First-principles data

With r²SCAN, we obtain for SnGaBa (P-6m2, no. 187) an imaginary part of the interband dielectric function at 3 eV of 14 and an imaginary part of the interband dielectric function at 5 eV of 7.0.

Calculations on AlCoTa (P-62m, no. 189) with r²SCAN yield a net magnetization of 0.27 T and a spin polarization ratio at the Fermi level of 68 %.

Calculations on AgIrTi4 (P4/mmm, no. 123) with r²SCAN yield an E_form of -0.40 eV atom⁻¹.

With r²SCAN, we obtain for Ti8C5 (R-3m) a mean Bader basin volume V_Bader of Ti of 11.6 Å^3 and a mean Bader basin volume V_Bader of C of 13.5 Å^3.

Calculations on amorphous zirconium titanium silicon oxide (Zr0.58Ti0.3Si0.12O2) with r²SCAN+rVV10 (remark: a learned potential made the glass) yield an amorphous limit of thermal conductivity (Cahill–Pohl) at 300 K of 1.1 W m-1 K-1, a Cahill–Pohl κ_min in the high-temperature limit of 1.3 W m-1 K-1, a longitudinal sound speed cL of 6.14 km/s and a transverse elastic wave velocity of 3.22 km/s.

Calculations on Al2PdNi (P4/mmm, no. 123) with r²SCAN yield an absolute value of eQV_zz/h at the palladium nucleus of 11.5 MHz, a highest NQR transition frequency for Pd of 3.46 MHz and a principal component of the electric field gradient at the aluminum site of -0.02 ×10²¹ V/m².

Calculations on Ba4Pd3Zn (Pmm2) with r²SCAN yield a mean atomic volume of 32.1 Å³/atom.

Calculations on Y3CoRu2 (P4/mmm) with r²SCAN+SOC yield an orbital moment per Co atom (M ∥ c) of 0.049 μ_B, an orbital moment μL of Co for spins parallel to the a axis of 0.051 μ_B and an orbital moment μL of Ru for spins parallel to the a axis of 0.001 μ_B.

Calculations on Al2SeO6 (Pnnm, no. 58) (calculated at 600 K) with r²SCAN yield a Λ_median of heat-carrying phonons of 24 nm, a median phonon group velocity (heat-carrying modes) of 4.5 km/s and a thermal-conductivity-weighted median phonon lifetime of 4.5 ps.

With r²SCAN+rVV10, we obtain for CuAg2Br6 (P21/c, no. 14) a minimum copper–bromine bond distance d_min of 2.40 Å and a minimum silver–bromine bond distance d_min of 2.56 Å.

Calculations on Fm-3m Ir(111) on Pnnm CrB4(001) with r²SCAN+rVV10 yield an ideal work of separation (W_sep) of 5.28 J m-2, a shortest interatomic distance across the interface of 2.14 Å and a work function of Ir minus that of CrB4 of 0.794 eV.

With r²SCAN, we obtain for ScO (P63/m, no. 176) a σ_abs/V for a small spherical nanoparticle in water at λ = 400–700 nm of 27 μm²/μm³ and a σ_abs/V for a small spherical nanoparticle in water at λ = 700–1350 nm of 11 μm²/μm³.

With LDA, we obtain for chalcopyrite MgSiN2 (I-42d) (at 20 GPa) a mean atomic volume of 9.4 Å³/atom.

With r²SCAN, we obtain for AgCu2Y3 (P4/mmm, no. 123) a mean atomic volume of 21.8 Å³/atom.

Calculations on p-type carriers in Hf7CeO16 (P1, no. 1) with HSE06+SOC yield a Seebeck coefficient at 300 K and a carrier concentration of 1e+18 cm⁻³ of 618 μV K⁻¹, a Seebeck coefficient at 300 K and a carrier concentration of 1e+19 cm⁻³ of 420 μV K⁻¹, a Seebeck coefficient at 300 K and a carrier concentration of 1e+20 cm⁻³ of 233 μV K⁻¹ and a Seebeck coefficient at 300 K and a carrier concentration of 1e+21 cm⁻³ of 104 μV K⁻¹.

With HSE06, we obtain for mercury on the sulfur site (Hg_S) in Hg3MgS4 (P-43m, no. 215) a transition level ε(+2/+1) measured from the VBM of 1.34 eV, a transition level ε(+2/+1) measured down from the CBM of 0.02 eV, a transition level ε(+1/0) measured from the VBM of 1.37 eV and a transition level ε(+1/0) measured down from the CBM of 0.00 eV.

Calculations on wurtzite InP with r²SCAN yield a C44 of 28.50 GPa, a Hill-averaged Poisson ratio of 0.285, a vL (polycrystal) of 4.919 km/s, a polycrystalline shear wave velocity of 2.699 km/s and a ΘD (elastic) of 303.4 K. Measurements on InP (F-43m) find a Poisson's ratio of 0.36 and a longitudinal speed of sound of 5.13 km/s. Measurements on InP (zincblende, F-43m) find a transverse speed of sound of 3.103 km/s (300 K, one of two shear modes) and a Debye temperature of 420 K (273 K, calorimetric).

Calculations on NiNbZrP (P21/m, no. 11) with r²SCAN yield a minimum nickel–phosphorus bond distance d_min of 2.25 Å, a minimum niobium–phosphorus bond distance d_min of 2.58 Å and a minimum zirconium–nickel bond distance d_min of 2.70 Å.

Calculations on ZnZr6Sc (Amm2, no. 38) with r²SCAN yield a DOS at the Fermi level of 1.28 per eV per atom.

Calculations on Sn3Pd2RuMg3 (P-62m, no. 189) with r²SCAN yield a principal component of the electric field gradient at the magnesium site of 0.59 ×10²¹ V/m², an EFG asymmetry (Mg) of 0.12, an absolute value of eQV_zz/h at the magnesium nucleus of 2.83 MHz, a highest NQR transition frequency for Mg of 0.846 MHz, a principal component of the electric field gradient at the ruthenium site of 10.7 ×10²¹ V/m² and an EFG asymmetry (Ru) of 0.00.

With r²SCAN, we obtain for Gd2SiO5 (C2/c, no. 15) (calculated at 300 K) a κph of 3.1 W m-1 K-1, an isotopically pure lattice thermal conductivity of 3.1 W m-1 K-1, a phonon thermal conductivity κph in grains of size 100 nm of 2.2 W m-1 K-1, a lattice contribution to the thermal diffusivity of 1.4 mm²/s, an isochoric volumetric heat capacity of 2.20 MJ/(m³ K) and a heat-capacity-weighted anharmonic linewidth (% of frequency) of 2.0. When Gd2SiO5 (monoclinic P, P21/c) is measured, the thermal conductivity is 3 W/(m K) (single crystal).

With HSE06, we obtain for antimony at the tin position (Sb_Sn) in SrSn2Cl6·5H2O (C2/c, no. 15) a transition level ε(+1/-1) measured from the VBM of 2.66 eV, a transition level ε(+1/-1) measured down from the CBM of 2.16 eV, a transition level ε(-1/-2) measured from the VBM of 3.37 eV, a transition level ε(-1/-2) measured down from the CBM of 1.45 eV, a transition level ε(-2/-3) measured from the VBM of 3.48 eV and a transition level ε(-2/-3) measured down from the CBM of 1.34 eV.

Calculations on SrCaGaGeN (P21/m) with r²SCAN yield a principal component of the electric field gradient at the strontium site of 3.78 ×10²¹ V/m², an EFG asymmetry (Sr) of 0.22, an absolute value of eQV_zz/h at the strontium nucleus of 27.9 MHz, a highest NQR transition frequency for Sr of 4.63 MHz, a principal component of the electric field gradient at the calcium site of 1.54 ×10²¹ V/m² and an EFG asymmetry (Ca) of 0.75.

Calculations on AlAg3Mg4 (P4/mmm, no. 123) with r²SCAN yield an elastic constant C11 of 76.9 GPa, an elastic constant C12 of 62.7 GPa, an elastic constant C13 of 61.2 GPa, an elastic constant C33 of 73.6 GPa, an elastic constant C44 of 58.3 GPa and an elastic constant C66 of 50.0 GPa.

Calculations on Zn2YLaAs2O2 (P4mm, no. 99) with r²SCAN shifted to the HSE06 gap yield a computed absorption onset relative to the band gap of 0.61 eV, a photon energy at which the direct absorption coefficient reaches 10 μm⁻¹ of 3.01 eV, a direct contribution to the absorption coefficient at 589 nm of 0.93 per μm and an ideal solar cell efficiency η (thickness L = 0.5 μm, direct absorption) of 15.7 %.

Calculations on AgSc5S8 (F-43m, no. 216) (ε_biax = -0.5% in the (111) plane) with SevenNet-l3i5 (machine-learned potential) yield a strain-induced change in total energy of 0.361 meV atom⁻¹ and an average in-plane stress (tensile positive) of -0.524 GPa.

With r²SCAN+rVV10, we obtain for Ag4Sb3Se8 (R-3m, no. 166) a principal component of the electric field gradient at the antimony site of 3.47 ×10²¹ V/m², an EFG asymmetry (Sb) of 0.07, an absolute value of eQV_zz/h at the antimony nucleus of 45.6 MHz and a highest NQR transition frequency for Sb of 13.7 MHz.

Calculations on a tellurium vacancy (V_Te) in CdTe with HSE06 yield a defect magnetic moment μ in the q = +2 state of 0 μ_B and a defect magnetic moment μ in the q = 0 state of 0 μ_B.

Calculations on Li5NI2 (Immm, no. 71) with r²SCAN yield an E_form of -0.94 eV atom⁻¹.

With r²SCAN+rVV10, we obtain for In(NH3)2F3 (C2/m) an energy above the convex hull of 0.0 meV atom⁻¹, a cohesive energy Ec of 3.68 eV atom⁻¹ and a density of 3.10 g/cc.

With r²SCAN+U, we obtain for VNpCsI6 (P312, no. 149) a magnetic moment at the Np site of 3.87 μ_B and a magnetic moment at the V site of 2.73 μ_B.

Calculations on a sulfur vacancy (V_S) in NbAg3Se2S2 (Cmm2, no. 35) with r²SCAN+rVV10 with HSE06 band edges yield a number of unpaired electrons in the 0 charge state of 0.00 and a number of unpaired electrons in the -1 charge state of 1.